First-principles data

compound  space group  case  method  remark  result
CaO(100) deposited on Mg2PN3(100)  -  -  r²SCAN+rVV10 with HSE06 band edges  -  valence offset (film less substrate) -1.44 eV; conduction offset (film less substrate) -1.28 eV
tetragonal ordered Mg0.5Zn0.5Te  No. 122  magnesium monovacancy (V_Mg)  HSE  further charges may be stable  transition level above valence band (+2/0) 0.43 eV; transition level below conduction band (+2/0) 2.36 eV; transition level above valence band (0/-1) 0.76 eV; transition level below conduction band (0/-1) 2.03 eV; transition level above valence band (-1/-2) 0.85 eV; transition level below conduction band (-1/-2) 1.94 eV
rhombohedral Ag2CdSnBr6  No. 146  -  vdW-DF3-opt1  -  energy of formation -0.8 eV per atom
rhombohedral Lu2ScF9  No. 148  -  GGA-PBEsol  -  hole mass (harmonic mean over directions) 2.439 m_e; shear modulus (Hill average) 44.65 GPa; Young's modulus (Hill average) 115.9 GPa; highest zone-centre vibration of the computed cell 558.3 cm⁻¹; energy of mixing from LuF3 and ScF3 in the P-3m1 structure 3.833 meV/atom; Poisson's ratio (Hill average) 0.298
orthorhombic Sc3Hf2Zr3  No. 71  -  r²SCAN  -  mean Bader charge (Sc) 1.12 e; mean Bader charge (Hf) -0.62 e; mean Bader charge (Zr) -0.70 e
tetragonal SrAu2O4  No. 131  -  r²SCAN+rVV10  -  density 8.18 g/cm³; energy above competing phases 138 meV/atom; cohesive energy 4.14 eV/atom
tetragonal LaAuGa3  No. 119  -  r²SCAN  -  states at the Fermi level per eV per atom of its element (La 5d) 0.45; states at the Fermi level per eV per atom of its element (La 4f) 0.084; states at the Fermi level per eV per atom of its element (Au 5d) 0.070; states at the Fermi level per eV per atom of its element (Ga 4s) 0.026; states at the Fermi level per eV per atom of its element (Ga 4p) 0.19
Y3Ni5Si  Imma  -  r²SCAN  -  states at the Fermi level per eV per atom of its element (Y 4d) 0.56; states at the Fermi level per eV per atom of its element (Ni 3d) 0.43; states at the Fermi level per eV per atom of its element (Si 3p) 0.41
Hf2Hg  I4/mmm  -  r²SCAN  -  interband ε2 (0.5 eV) 10; interband ε2 (0.75 eV) 8.1; interband ε2 (1 eV) 13; interband ε2 (1.25 eV) 20; interband ε2 (1.5 eV) 18; interband ε2 (2 eV) 19
rhombohedral ZnGaF6  No. 148  -  r²SCAN  -  elastic constant (C15) -1.3 GPa
hexagonal ScZrN  No. 187  -  r²SCAN+D3(BJ)-ATM  -  density of states within about 0.2 eV of the Fermi level 0.332 states/eV per atom
rhombohedral ordered MgTe0.25Se0.75  No. 160  tellurium monovacancy (V_Te), growth conditions most conducive to defect formation  r²SCAN+rVV10 with HSE06 band edges  -  formation energy with Fermi level at valence band top (charge +2) -0.49 eV; formation energy with Fermi level at valence band top (charge +1) 0.30 eV; formation energy with Fermi level at valence band top (charge 0) 1.16 eV; formation energy with Fermi level at valence band top (charge -1) 3.66 eV; formation energy with Fermi level at valence band top (charge -2) 6.82 eV
double perovskite Sr2NiMoO6  No. 87  (100) surface plane  r²SCAN+U  -  surface ionization energy 5.9 eV
Fe2RhPt2  C2/m  -  r²SCAN + spin-orbit coupling  -  spin magnetisation 1.34 T
orthorhombic Ag2ZnAlF7  No. 74  holes  r²SCAN + spin-orbit coupling  The holes are so heavy that they may hop rather than move in bands, which the calculation assumes  Seebeck coefficient at 900 K (doping 1e+18 per cm³) 851 μV/K; Seebeck coefficient at 900 K (doping 1e+19 per cm³) 653 μV/K; Seebeck coefficient at 900 K (doping 1e+20 per cm³) 454 μV/K; Seebeck coefficient at 900 K (doping 1e+21 per cm³) 253 μV/K
monoclinic BaAs2O6  No. 15  fluorine replacing oxygen (F_O), crystallographic site 8f, atomic coordinates (0.18, 0.38, 0.04)  HSE  -  transition level above valence band (+1/-1) 3.19 eV; transition level below conduction band (+1/-1) 1.81 eV
rhombohedral LiAgBiAsO6  No. 146  -  GGA-PBEsol  -  volume 13 Å³ per atom
tetragonal Ti2MoGe2  No. 127  -  PBEsol+DMFT at 600 K with a fixed double counting  -  magnetic ions' share of the states at the poorer edge of the gap by DMFT, taken as 0 if there is no gap or a wide band sets it 0.00 %
cubic Rb2PbCl6  No. 225  -  r²SCAN + spin-orbit coupling  -  undoped Seebeck coefficient (900 K) -606 μV/K
junction between InGaSb (In fraction 0.1875) and InAlSb (In fraction 0.25), (001) orientation, at the in-plane lattice constant of GaSb  -  -  HSE06 + spin-orbit coupling  -  electron barrier from the first layer into the second 0.532 eV; hole barrier from the first layer into the second 0.305 eV; theoretical first layer's gap 0.425 eV; theoretical second layer's gap 1.26 eV
trigonal Mo4Co3Ni3  No. 156  -  optPBE-vdW  doubtful: it includes the strain energy of another functional's geometry  energy of formation 0.2 eV per atom
orthorhombic BaSrGaGe  No. 38  -  r²SCAN  -  colour CIELAB (L*) 71; colour CIELAB (a*) -3; colour CIELAB (b*) 1; colour CIELAB (C*) 3
c-BAs  -  +3.6% [110]/[001] shear strain  GFN1-xTB (tight binding)  -  energy relative to the unstrained cell 8.125 meV/atom; shear stress 5.541 GPa
Ti4TaZn5  P4/mmm  -  r²SCAN  -  net moment 0.0 μB per atom
cubic Rb2CaZnF6  No. 225  -  DD-r²SCANH+SOC  -  theoretical smallest direct gap 11.95 eV
rhombohedral TlGaF6  No. 148  -  GGA-PBEsol  -  static permittivity 8
tetragonal KMgCl2F  No. 123  -  r²SCAN  -  electron density of states mass 0.42 m_e; effective density of conduction states at 300 K 6.9e+18 per cm³; distance to the next conduction band 0.88 eV; hole mass 1.6 m_e; hole density of states mass 2.2 m_e; effective density of valence states at 300 K 8.2e+19 per cm³
tetragonal Ag2CdGeTe4  No. 82  -  HSE  -  theoretical least direct gap 0.82 eV
rhombohedral CoAuO2  No. 166  at T = 600 K  r²SCAN+U  -  lattice thermal conductivity within one 100 nm grain (a) 26 W/(m K); lattice thermal conductivity within one 100 nm grain (b) 26 W/(m K); lattice thermal conductivity within one 100 nm grain (c) 9.8 W/(m K)
BaEr2S4  Pnma  -  r²SCAN  -  energy of formation -2.5 eV per atom
monoclinic Cu2HfSSe2  No. 12  under uniaxial strain of -2.4% in the [010] direction  HSE  -  volume 20 Å³ per atom
monoclinic ZrBr4  No. 13  -  HSE06+BSE  -  binding energy of the lowest direct exciton 1.533 eV; energy of the lowest bright exciton 3.159 eV